DFT results

Formula	Space group	Functional	Onset of direct absorption at 1 per μm [eV]	Computed onset above band gap [eV]	Onset of direct absorption at 10 per μm [eV]	Direct absorption at 589 nm [per μm]	Efficiency of an ideal solar cell 0.5 μm thick by direct absorption [%]
C8H16O4	#79	r²SCAN+rVV10 shifted to the HSE06 gap	8.67	0.57	9.02	0.00	0.0
monoclinic InVO4	#12	r²SCAN shifted to the HSE06 gap	4.83	0.30	5.04	0.00	0.0
Rb3Ca2BiO6	C2/m	r²SCAN shifted to the HSE06 gap	3.39	0.18	3.75	0.00	1.7
Ca(AsF6)2	#122	r²SCAN shifted to the HSE06 gap	8.65	0.42	9.06	0.00	0.0